Computed values

Formula; Space group; Theory; Remark; Magnetic moment [μB/formula unit]
Sc2NF2; P-3m1; DFT-PBE; -; 0.00
Na7LiCaAs; P4/nmm; DFT-PBE; -; 0.00
Co2AlF9; C2; DFT (r2SCAN); -; 0.00
La6WO12; R-3; DFT (r2SCAN); -; 0.00
RhAsS; Pmn21; r2SCAN+rVV10; -; 0.00
Mn2SiGe; P2_1; DFT (r2SCAN); -; 4.13
Ac4Pd2ThTe8; I-4; r2SCAN+rVV10; -; 0.00
Pb4FeRuTa2O12; I4/mmm; PBE+U; another spin order may be lower; 6.0
Mn2SiC; R-3m; DFT (r2SCAN); -; 0.00
HfTaB3; Cmcm; DFT (r2SCAN); -; 0.00
Cr2SnBi4; P2_1/m; r2SCAN+rVV10; -; 0.00
LaRuIrSi2; P4/nmm; DFT (r2SCAN); -; 0.00